Computed values

Q: What does r²SCAN give for GaCuMg2Se4 (I-4) (under 4 GPa)?
A: The median ħω of optical transitions is 6.204 eV.

Task: estimate the r²SCAN result for K2CuAgHf2Se6 (Amm2).
Answer: median ħω of optical transitions 4.430 eV

Q: What does r²SCAN+rVV10 give for Ga2S2Te (I41md)?
A: The median ħω of optical transitions is 5.606 eV.

Q: What does r²SCAN+D3(BJ) give for SiNH6F (R3m) (under 2 GPa)?
A: The median ħω of optical transitions is 10.81 eV.